{"formula": "beryllium(0001) [P6₃/mmc]/gallium(III) selenide (010) [Cc] junction", "xc": "r²SCAN+rVV10", "remark": "this method failed a lab check: work of separation", "work per unit area to separate the interface into two free surfaces [J m-2]": 0.56}
{"formula": "gallium oxide (0001) [R-3c]/molybdenum disulfide (0001) [P6₃/mmc] junction", "xc": "r²SCAN+rVV10", "work per unit area to separate the interface into two free surfaces [J m-2]": 0.484, "d_min (film–substrate) [Å]": 2.72, "interface dipole Δ [eV]": 0.660}
{"formula": "Sr₄As₂O(001) [I4/mmm]/magnesium phosphide (110) [Ia-3] junction", "xc": "r²SCAN+rVV10", "work per unit area to separate the interface into two free surfaces [J m-2]": 0.82, "d_min (film–substrate) [Å]": 2.57, "interface dipole Δ [eV]": -0.93}
{"formula": "stack of two PbSb₂Te₄ monolayers", "xc": "r²SCAN+rVV10", "remark": "this method failed a lab check: work of separation", "energy per unit area required to separate the layers [J m-2]": 0.319}